Simulation summary

r2SCAN+rVV10 predicts that the interface between Ir(001) and B-ended VB2(0001) has a W_sep of 5.31 J/m2, a work of adhesion (capped at twice the metal surface energy) of 5.31 J/m2, an equilibrium wetting angle θeq of 60 degrees and an interface spacing of 1.90 angstrom.
r2SCAN+rVV10 predicts that β-Ta2N(0001) on a tetragonal MoSi2(110) substrate has a W_sep of 5.13 J/m2, a shortest nearest-neighbour distance across the interface of 2.50 angstrom and a work function of Ta2N minus that of MoSi2 of 0.81 eV.
r2SCAN+rVV10 gives cubic GeTe(100) on an orthorhombic SrCaSi(001) substrate, coincidence cell 2 a W_sep of 1.22 J/m2, a shortest nearest-neighbour distance across the interface of 2.44 angstrom and an interface dipole Δ of 1.63 eV.
r2SCAN+rVV10 predicts that I-43d Cu15Si4(110) on P63/mmc V2AlC(0001) has a W_sep of 4.19 J/m2, a shortest nearest-neighbour distance across the interface of 2.38 angstrom and a work function of Cu15Si4 minus that of V2AlC of -0.31 eV.